{"formula": "Ca2Au3Ge2", "sg": "C2/m", "xc": "r2SCAN", "spectral extent of optical hyperbolicity [eV]": 0.00, "average interband ε₂ between 800 and 2500 nm": 34}
{"formula": "cubic BeSe (110) on top of orthorhombic GdAlO3 (001), lattice match 2", "xc": "r²SCAN+rVV10 with HSE06 band edges", "remark": "4f levels left out", "hole barrier from BeSe into GdAlO3 [eV]": 2.95, "electron barrier from GdAlO3 into BeSe [eV]": -0.554}
{"formula": "CsNp(PO4)2", "sg": "P-3", "xc": "r2SCAN", "ΔE_hull [meV atom⁻¹]": 12, "cohesive energy [eV atom⁻¹]": 5.57, "volumetric mass density [g/cm3]": 4.40, "ΔE_f with SOC [eV atom⁻¹]": -2.689}
{"formula": "Bi2O3", "sg": "P4_2/n", "xc": "G0W0@r²SCAN (with r²SCAN's spin-orbit coupling added)", "computed G0W0+SOC direct band gap [eV]": 2.83, "computed energy difference between the lowest direct and fundamental quasiparticle gaps (G₀W₀ including spin–orbit coupling) [eV]": 0.29}
{"formula": "ordered Hf0.25Zr0.75Si", "sg": "Pm", "xc": "r2SCAN", "bandgap calculated with spin–orbit coupling (SOC) [eV]": 0.00}
{"formula": "YGaF6", "sg": "Fm-3m", "case": "-2% (001) biaxial strain", "xc": "r2SCAN", "static k value": 6}
{"formula": "Fe4(PO4)3", "sg": "Cc", "xc": "r²SCAN+U", "bulk modulus K [GPa]": 122}
{"formula": "CaPdF6", "sg": "R-3", "xc": "r2SCAN", "high-frequency dielectric constant ε_∞": 2.58, "ionic permittivity": 2.59, "refr. index": 1.61, "double refraction": 0.028, "reflectivity below the band gap": 0.054, "α_e [Å³ per formula unit]": 9.37}
{"formula": "face-centered cubic Ag (100)/rhombohedral Ca2PI (10-14) junction, lattice match 2", "xc": "r²SCAN+rVV10", "remark": "this method failed a lab check: work of separation", "work of separation [J m-2]": 0.945}
{"formula": "Ba28In11", "sg": "Imm2", "xc": "r2SCAN", "nearest-neighbour bond length d(Ba–In) [Å]": 3.47}
{"formula": "CsLi2TeI", "sg": "I4mm", "xc": "r²SCAN+rVV10", "heat of formation [eV atom⁻¹]": -1.4}
{"formula": "Fe3CoMn2", "sg": "P4/mmm", "case": "5 GPa", "xc": "PBEsol", "remark": "doubtful", "net spin moment [μB/atom]": 0.4}
{"formula": "Sr2YVO6", "sg": "C2/m", "xc": "r2SCAN", "m_e* [m_e]": 1.20}
{"formula": "AgScP2Se6", "sg": "P-31c", "case": "Cl(Se)", "xc": "r²SCAN+rVV10 with HSE06 band edges", "E(+1/0) - E_VBM [eV]": 0.83, "E_CBM - E(+1/0) [eV]": 1.55, "E(0/−1) - E_VBM [eV]": 1.03, "E_CBM - E(0/−1) [eV]": 1.35}
{"formula": "HfZr4C5", "sg": "I4/mmm", "case": "neutral C vacancy (next to 4 Hf and 2 Zr), 50-atom cell, from the pure elements", "xc": "r2SCAN", "ΔE_f [eV]": 1.4}
{"formula": "LaAuGa", "sg": "C2/m", "xc": "r2SCAN", "L* (CIELAB colour)": 78, "CIELAB red-green coordinate a*": -2, "CIELAB b*": 6, "CIE 1976 a,b chroma": 7}
{"formula": "Ag4Zn5Ga2", "sg": "P2/m", "xc": "r2SCAN", "Fermi-level DOS projected onto Ag 4d orbitals (per eV per Ag atom)": 0.043, "Fermi-level DOS projected onto Zn 3d orbitals (per eV per Zn atom)": 0.005, "Fermi-level DOS projected onto Ga 4s orbitals (per eV per Ga atom)": 0.079, "Fermi-level DOS projected onto Ga 4p orbitals (per eV per Ga atom)": 0.31}
{"formula": "CuSn2S4", "sg": "Fd-3m", "xc": "r2SCAN", "C_abs/V of a small sphere in water (400–700 nm) [μm²/μm³]": 8.8, "C_abs/V of a small sphere in water (700–1350 nm) [μm²/μm³]": 6.5}
{"formula": "Cu7Ag", "sg": "P4/mmm", "xc": "r2SCAN", "Fermi-level DOS projected onto Cu 3d orbitals (per eV per Cu atom)": 0.10, "Fermi-level DOS projected onto Ag 4d orbitals (per eV per Ag atom)": 0.063}
{"formula": "Rb2Ca2UO6", "sg": "C2/m", "xc": "r²SCAN shifted to the HSE06 gap + SOC", "direct absorption onset at α = 1 μm⁻¹ [eV]": 4.24, "computed onset energy in excess of the band gap E_g [eV]": 0.36, "direct absorption onset at α = 10 μm⁻¹ [eV]": 5.42, "589 nm absorption coefficient due to k-conserving transitions [per μm]": 0.00, "theoretical maximum power conversion efficiency of a 0.5 μm thick solar cell from direct absorption [%]": 0.0}
{"formula": "Cs3SnGe2Cl9", "sg": "P-3m1", "xc": "r²SCAN+rVV10", "5p-projected electron count per Cs site in the occupied bands": 6.0, "mean energy of the filled cesium 5p states measured from the valence band edge [eV]": -9.06, "5s-projected electron count per Sn site in the occupied bands": 1.9, "mean energy of the filled tin 5s states measured from the valence band edge [eV]": -6.12, "5p-projected electron count per Sn site in the occupied bands": 1.4, "4s-projected electron count per Ge site in the occupied bands": 1.9}
{"formula": "Ti6Ta2Mo", "sg": "P-3", "xc": "r2SCAN", "elastic constant C11 [GPa]": 215, "elastic constant C12 [GPa]": 135, "elastic constant C13 [GPa]": 77.8, "elastic constant C33 [GPa]": 278, "elastic constant C44 [GPa]": 40.1, "elastic constant C14 [GPa]": -4.1}
{"formula": "ZrNi2Si3", "sg": "I4/mmm", "xc": "r2SCAN", "elastic constant C11 [GPa]": 296, "elastic constant C12 [GPa]": 79.5, "elastic constant C13 [GPa]": 118, "elastic constant C33 [GPa]": 348, "elastic constant C44 [GPa]": 119, "elastic constant C66 [GPa]": 82.7}
{"formula": "ThSe2", "sg": "Pnma", "case": "(100) face, outermost layer Se, subsurface Se", "xc": "r²SCAN+rVV10", "half the trace of the surface stress tensor (tensile positive) [N/m]": 1.5}